r2SCAN gives Ag2Mg7 (P-3m1) a unit cell volume (9 atoms) of 181.8 Å³ and a volume per atom of 20.20 Å³.
PET-MAD-S 1.6 (machine-learned potential) gives B2 InP a unit cell volume (2 atoms) of 39.55 Å³.
r²SCAN+rVV10 predicts that SnGe3As4 (P-6m2) has a unit cell volume of 407.5 Å³ and a number of formula units Z of 2.
SevenNet-0 (machine-learned potential) gives Ge7C (Cm) (remark: doubtful: it relaxed to a cell whose proportions differ from the given one's by over 8%) a unit cell volume (Z = 2) of 316.3 Å³.
vdW-DF3-opt1 gives AuNiP (P4/nmm) a unit cell volume of 85.61 Å³, a number of atoms in the cell of 6 and a volume per atom of 14.27 Å³.
MACE-MPA-0 (machine-learned potential) gives Ga2Ca (P63/mmc) a unit cell volume of 127.1 Å³, a number of atoms in the cell of 6 and a volume per atom of 21.19 Å³.
r2SCAN gives Ga3Pd4ScLa2 (P-4m2) a unit cell volume of 202.3 Å³, a number of formula units Z of 1 and a volume per atom of 20.23 Å³.
r2SCAN predicts that Au2HgO4 (I41/a) has a unit cell volume of 370.4 Å³ and a number of atoms in the cell of 28.
r2SCAN predicts that MnSiN2 (Pna21) has a unit cell volume of 171.2 Å³ and a number of formula units Z of 4.
r2SCAN predicts that Cu2RuWO6 (P1) has a unit cell volume of 873.6 Å³ and a number of formula units Z of 8.
PBE gives Al2Ni4Sc3Si2 (Immm) a unit cell volume of 330.4 Å³, a number of formula units Z of 2 and a volume per atom of 15.02 Å³.
PET-OMat-S (machine-learned potential) gives Zn4PtHf5 (P4/mmm) a unit cell volume (10 atoms) of 180.8 Å³.
PBE gives PbSiO4 (P21) a unit cell volume of 197.8 Å³ and a number of atoms in the cell of 12.
r2SCAN gives Al2TaW (P4/mmm) a unit cell volume of 63.52 Å³ and a number of formula units Z of 1.
r2SCAN predicts that Si2CGe (Pmc21) has a unit cell volume of 119.9 Å³, a number of formula units Z of 2 and a volume per atom of 14.99 Å³.
r2SCAN predicts that Nb5FeO14 (P-1) has a unit cell volume of 1088 Å³ and a number of atoms in the cell of 80.
PBE predicts that NaLiNb2S6 (R32) has a unit cell volume (hexagonal axes) of 616.5 Å³ and a number of atoms in the cell of 30.
rev-vdW-DF2 gives 3R graphite (C) a unit cell volume (hexagonal axes) of 52.49 Å³ and a number of atoms in the cell of 6.
r2SCAN predicts that Mo2MgB2 (Cmmm) has a unit cell volume of 119.2 Å³, a number of atoms in the cell of 10 and a volume per atom of 11.92 Å³.
r²SCAN+rVV10 predicts that Rh4Cs3P4 (P4mm) has a unit cell volume (11 atoms) of 374.9 Å³.
r²SCAN+rVV10 gives InAgTe2 (Pmc21) a unit cell volume (8 atoms) of 267.1 Å³ and a volume per atom of 33.39 Å³.
MS2 predicts that wurtzite BP (P63mc) has a unit cell volume of 46.22 Å³ and a number of formula units Z of 2.
r2SCAN gives Ni5Mo3 (Pmm2) a unit cell volume of 99.07 Å³ and a number of formula units Z of 1.
PET-OMAD-S (machine-learned potential) gives Zn2Cd2Be3Se7 (R3m) a unit cell volume (hexagonal axes) of 901.4 Å³ and a number of formula units Z of 3.
PBE gives Cu2ScLiO4 (P4/mmm) a unit cell volume of 84.26 Å³ and a number of formula units Z of 1.
PET-OMat-S (machine-learned potential) predicts that CaCu3 (R-3m) has a unit cell volume (hexagonal axes, Z = 3) of 218.7 Å³ and a volume per atom of 18.22 Å³.
r2SCAN predicts that PbTaS2 (P63/mmc) has a unit cell volume (Z = 2) of 175.7 Å³.
SevenNet-0 (machine-learned potential) predicts that Sc3Al2N5 (C2/m) has a unit cell volume (20 atoms) of 208.2 Å³.
r2SCAN predicts that Bi4Pt4Ti3 (I-42m) has a unit cell volume (22 atoms) of 503.3 Å³.
LDA predicts that AgSbSe (Pmn21) has a unit cell volume of 143.7 Å³, a number of formula units Z of 2 and a volume per atom of 23.95 Å³.
PBEsol gives PbGe2Si3C6 (P31m) a unit cell volume (12 atoms) of 143.4 Å³.
PET-MAD-S 1.6 (machine-learned potential) predicts that ordered Mg0.5Zn0.5O (Cm) has a unit cell volume of 377.7 Å³ and a number of atoms in the cell of 32.